Computed values

hybrid DFT (HSE06) gives La$_{5}$AgSe$_{8}$ (I$\bar{4}$) a volume of the unit cell (Z = 2) of 737.5 Å³.